First-principles data

Sc2Mg3Al2 in Cmmm | r2SCAN | lightness (L*): 86 | a* value: 0.00 | b*: 2 | chroma C*: 2
YScCTe in P63mc | r2SCAN | formation energy per atom: -1.1 eV atom⁻¹
Ca3SnTe4 in P4/mmm | r2SCAN+rVV10 | rms atomic displacement of calcium per Cartesian direction at 0 K: 0.055 Å | rms atomic displacement of tin per Cartesian direction at 0 K: 0.048 Å | rms atomic displacement of tellurium per Cartesian direction at 0 K: 0.041 Å
Cs2ReClF6 in C2/m | r2SCAN | ⟨q_Bader⟩(Cs): 0.92 e | ⟨q_Bader⟩(Re): 2.91 e | ⟨q_Bader⟩(Cl): -0.85 e | ⟨q_Bader⟩(F): -0.65 e
Ag2AlSbSe4 in P1 | r2SCAN+rVV10 | ⟨V_Bader⟩(Ag): 22.5 Å³ | ⟨V_Bader⟩(Al): 6.6 Å³ | ⟨V_Bader⟩(Sb): 25.1 Å³ | ⟨V_Bader⟩(Se): 31.6 Å³
trigonal chromium sesquisulfide | r2SCAN | energy above the convex hull: 0.0 meV atom⁻¹ | energy of cohesion: 4.21 eV atom⁻¹ | calculated density: 3.85 g/cm3; vs experiment: density = 3.87 g/cm³ (hexagonal); Cr2S3 (phase not stated): cohesive energy = 4.05 eV per atom (heats of formation)
FeSn2V3(PO4)6 in P1 | r2SCAN+U shifted to the HSE06 gap | index of refraction at 49° to the b-axis for a wavelength of 589 nm: 2.14 | principal refractive index at 589 nm (axis inclined 35° to c): 2.17 | 589 nm refractive index along an indicatrix axis inclined at 10° to a: 2.62
Cd4HgS3Te2 in Cm | BLYP (remark: doubtful: the gap is so narrow that the bands may be inverted) | hole conductivity effective mass (directional harmonic mean): 0.106 m_e